crystal & space group & method & result \\
\hline
Mg₃Pd₂Sn₃ & Cmcm & DFT (r2SCAN) & states at the Fermi level per eV per atom of its element (Pd 4d) 0.24; states at the Fermi level per eV per atom of its element (Sn 5s) 0.054; states at the Fermi level per eV per atom of its element (Sn 5p) 0.68 \\
Au₃InGe & P2₁/m & DFT (r2SCAN) & plasma frequency 5.41 eV; rms Fermi velocity 8.19 ×10⁵ m/s; resistivity times mean free path 14.4 ×10⁻¹⁶ Ω m²; lowest plasma frequency 4.98 eV; highest plasma frequency 5.73 eV; resistivity times mean free path along best axis 13.1 ×10⁻¹⁶ Ω m² \\